First-principles data

DFT-r2SCAN run on largely disordered Cd3Lu on amorphous ZrO2 with 4.5 O/nm² between them (remark: a learned potential made the glass) finished: work function of the parted electrode = 4.284 eV
DFT-r2SCAN run on crystalline Ta3Ru on amorphous ZrO2 with 7 O/nm² between them (remark: a learned potential made the glass) finished: work function of the parted electrode = 5.002 eV, unrelaxed work of separation = 2.749 J/m²
DFT-r2SCAN run on Cd3Nb on amorphous Al2O3 (remark: a learned potential made the glass) finished: work function of the parted electrode = 3.849 eV, unrelaxed work of separation = 0.630 J/m²
DFT-r2SCAN run on crystalline Ir deposited on Al2O3, with 7 interfacial O atoms per nm² (remark: a learned potential made the glass) finished: work function of the parted electrode = 6.492 eV, unrelaxed work of separation = 1.608 J/m²
DFT-r2SCAN run on Fe3Bi deposited on Al2O3 (remark: a learned potential made the glass) finished: work function of the parted electrode = 4.129 eV, unrelaxed work of separation = 0.230 J/m²
DFT-r2SCAN run on Nb3Al deposited on ZrO2 (remark: a learned potential made the glass) finished: work function of the parted electrode = 3.92 eV, unrelaxed work of separation = 2.71 J/m²
DFT-r2SCAN run on crystalline Zr3AlN4 on amorphous HfO2 (remark: a learned potential made the glass) finished: work function of the parted electrode = 4.619 eV, unrelaxed work of separation = 2.123 J/m²
DFT-r2SCAN run on Ru3Cr deposited on Al2O3 (remark: a learned potential made the glass) finished: work function of the parted electrode = 4.397 eV, unrelaxed work of separation = 1.808 J/m²
DFT-r2SCAN run on MgZr deposited on HfO2 (remark: a learned potential made the glass) finished: work function of the parted electrode = 3.297 eV, unrelaxed work of separation = 2.052 J/m²